DFT results

We ran SevenNet-l3i5 (machine-learned potential) on Gd$_{3}$GaO in P$\bar{4}$m2 and found that its cell volume V (5 atoms) is 107.0 Å³.
When HfMoN$_{2}$ in P$\bar{6}$m2 is calculated with PET-MAD-S 1.6 (machine-learned potential), the conventional cell volume is 42.41 Å³ and the number of formula units Z is 1.